First-principles data

| compound | space group | theory | energy above hull [meV/atom] | cohesive energy [eV/atom] | density [g/cm³] | formation energy with spin-orbit coupling [eV/atom] |
|---|---|---|---|---|---|---|
| Ba1 O4 Te1 | P2$_1$/c | r²SCAN | 0.0 | 4.56 | 5.37 | -1.938 |